| crystal | symmetry | case | theory | remark | result |
|---|---|---|---|---|---|
| Zr<sub>2</sub>Si<sub>3</sub>C<sub>5</sub> | Imm2, no. 44 | - | DFT (PBEsol) | - | electronic density of states near the Fermi level (within about 0.2 eV) 0.111 states/eV per atom; Voigt–Reuss–Hill shear modulus 116.2 GPa; Hill Young's modulus E<sub>H</sub> 291.7 GPa; Hill-averaged Poisson ratio 0.255; longitudinal acoustic velocity (polycrystalline average) 8.608 km s⁻¹; polycrystalline shear wave velocity 4.938 km s⁻¹ |
| Hf<sub>4</sub>AuAsO<sub>2</sub> | P-6m2, no. 187 | - | DFT (PBEsol) | - | electronic density of states near the Fermi level (within about 0.2 eV) 0.473 states/eV per atom |
| LaNiSb | P6<sub>3</sub>/mmc, no. 194 | (11-20) slab, 10.9 Å film | DFT (PBEsol) | - | electronic density of states near the Fermi level (within about 0.2 eV) 0.294 states/eV per atom |
| SrAl<sub>5</sub> | F-43m, no. 216 | - | r2SCAN meta-GGA | doubtful | electronic density of states near the Fermi level (within about 0.2 eV) 0.527 states/eV per atom |
| TaPt | P4/nmm, no. 129 | - | SCAN | - | electronic density of states near the Fermi level (within about 0.2 eV) 0.433 states/eV per atom; average v<sub>F</sub> 5.938 10⁵ m/s |
| MgRuNiAl | F-43m, no. 216 | (110) slab, 12.6 Å film | optB86b-vdW | doubtful | electronic density of states near the Fermi level (within about 0.2 eV) 0.660 states/eV per atom |
| MoNiAg<sub>2</sub>Al<sub>6</sub> | Amm2, no. 38 | at 3 GPa | HISS | - | electronic density of states near the Fermi level (within about 0.2 eV) 0.161 states/eV per atom |
| WMoRuNi | Pmm2, no. 25 | -1.6% uniaxial strain along [010] | DFT-LDA | - | electronic density of states near the Fermi level (within about 0.2 eV) 0.959 states/eV per atom; average v<sub>F</sub> 3.352 10⁵ m/s |
| Ti3MoGe2 | P4/mmm | - | HSE06 hybrid DFT | - | electronic density of states near the Fermi level (within about 0.2 eV) 0.439 states/eV per atom |
| LaRuZn | P-6m2, no. 187 | - | r2SCAN meta-GGA | - | electronic density of states near the Fermi level (within about 0.2 eV) 0.558 states/eV per atom; directionally averaged bare plasma frequency 3.130 eV; intraband plasma energy for polarisation parallel to the basal plane 3.546 eV; bulk resistivity × MFP, directional mean 21.70 10⁻¹⁶ Ω m²; resistivity–mean free path product in the basal plane 17.10 10⁻¹⁶ Ω m² |
| FeCoB<sub>2</sub> | Imm2, no. 44 | - | r2SCAN meta-GGA | - | electronic density of states near the Fermi level (within about 0.2 eV) 0.439 states/eV per atom; average v<sub>F</sub> 2.871 10⁵ m/s; Voigt–Reuss–Hill shear modulus 120.9 GPa; Hill Young's modulus E<sub>H</sub> 315.8 GPa; Hill-averaged Poisson ratio 0.306; longitudinal acoustic velocity (polycrystalline average) 7.988 km s⁻¹ |
| Ca2RuRhO6 | C2/m | - | DFT (PBEsol) | - | electronic density of states near the Fermi level (within about 0.2 eV) 0.715 states/eV per atom |
| Ba<sub>2</sub>C<sub>2</sub>Cl | C2/c, no. 15 | - | SG4 | - | electronic density of states near the Fermi level (within about 0.2 eV) 0.388 states/eV per atom |
| Zr<sub>3</sub>VIn<sub>2</sub>C<sub>2</sub> | P3m1, no. 156 | - | DFT (PBEsol) | - | electronic density of states near the Fermi level (within about 0.2 eV) 0.398 states/eV per atom; Voigt–Reuss–Hill shear modulus 90.10 GPa; Hill Young's modulus E<sub>H</sub> 220.4 GPa; elastic modulus C<sub>11</sub> 262.4 GPa; elastic modulus C<sub>12</sub> 70.99 GPa; elastic modulus C<sub>13</sub> 71.95 GPa |
| InGaSbN | P4/nmm, no. 129 | - | r2SCAN meta-GGA | - | electronic density of states near the Fermi level (within about 0.2 eV) 0.223 states/eV per atom |
| CaScSe<sub>2</sub> | P4/mmm, no. 123 | (110) slab, 14.0 Å film | optPBE-vdW | - | electronic density of states near the Fermi level (within about 0.2 eV) 0.494 states/eV per atom |
| CoNiAg | I4mm, no. 107 | - | GAM | - | electronic density of states near the Fermi level (within about 0.2 eV) 0.902 states/eV per atom; average v<sub>F</sub> 2.750 10⁵ m/s; spin polarization around the Fermi energy -69.07 %; largest local spin magnetic moment μ<sub>spin</sub> 1.915 μ_B |
| BaPd<sub>2</sub>Sb<sub>2</sub> | C2/m, no. 12 | at 3 GPa | DFT (PBEsol) | - | electronic density of states near the Fermi level (within about 0.2 eV) 0.430 states/eV per atom |
| Y<sub>4</sub>N<sub>3</sub> | R-3m, no. 166 | at 16 GPa | WC | doubtful: the average over energy may be far from the value at the Fermi level itself, and can even change the other way | electronic density of states near the Fermi level (within about 0.2 eV) 0.217 states/eV per atom |
| ScZr2 | I4/mmm | - | WC | - | electronic density of states near the Fermi level (within about 0.2 eV) 1.639 states/eV per atom |
| Ti<sub>8</sub>In | I4/mmm, no. 139 | (001) slab, 5.9 Å film | HSE06 hybrid DFT | - | electronic density of states near the Fermi level (within about 0.2 eV) 0.547 states/eV per atom |
| TaMoNiAl | F-43m, no. 216 | (110) slab, 6.5 Å film | DFT (PBEsol) | - | electronic density of states near the Fermi level (within about 0.2 eV) 1.075 states/eV per atom |
| Ca5RhPd4 | P4/mmm | (110) surface, 9.9 Å film | rev-vdW-DF2 | - | electronic density of states near the Fermi level (within about 0.2 eV) 0.401 states/eV per atom |
| Sc4AgNi2Hg | R-3m | - | BLYP | - | electronic density of states near the Fermi level (within about 0.2 eV) 0.793 states/eV per atom |
| La<sub>3</sub>IrNi<sub>2</sub>Pb<sub>3</sub> | P-62m, no. 189 | -1.5% biaxial strain in the (0001) plane | r2SCAN meta-GGA | - | electronic density of states near the Fermi level (within about 0.2 eV) 0.452 states/eV per atom; strain energy per atom 4.246 meV per atom; half-trace of the in-plane stress tensor (compression negative) -1.944 GPa |
| WRh<sub>5</sub> | P-62m, no. 189 | - | r²SCAN+SOC | - | electronic density of states near the Fermi level (within about 0.2 eV) 1.044 states/eV per atom |
| CoAg<sub>4</sub>Cu<sub>5</sub> | P3m1, no. 156 | - | r2SCAN meta-GGA | - | electronic density of states near the Fermi level (within about 0.2 eV) 0.375 states/eV per atom; spin polarization around the Fermi energy -24.09 %; largest local spin magnetic moment μ<sub>spin</sub> 2.022 μ_B |
| Mg<sub>3</sub>SnS<sub>4</sub> | P4/mmm, no. 123 | +5.4% shear strain between [100] and [001] | HSE06 hybrid DFT | - | electronic density of states near the Fermi level (within about 0.2 eV) 0.015 states/eV per atom; strain energy per atom 6.705 meV per atom; shearing stress (τ) 2.022 GPa |
| rocksalt scandium(III) nitride | - | +4.5% uniaxial strain along [111] | DFT-LDA | - | electronic density of states near the Fermi level (within about 0.2 eV) 0.037 states/eV per atom; strain energy per atom 28.31 meV per atom; σ (uniaxial, tension positive) 18.76 GPa |
| vanadium monoboride | I4<sub>1</sub>/amd, no. 141 | - | r2SCAN meta-GGA | - | electronic density of states near the Fermi level (within about 0.2 eV) 0.320 states/eV per atom |
| ZrTaN | P4/nmm, no. 129 | - | r²SCAN+rVV10+SOC | - | electronic density of states near the Fermi level (within about 0.2 eV) 0.445 states/eV per atom |
| ordered Sc<sub>2</sub>P<sub>0.5</sub>As<sub>0.5</sub>Bi | P2/m, no. 10 | - | r²SCAN+rVV10 | - | electronic density of states near the Fermi level (within about 0.2 eV) 0.213 states/eV per atom |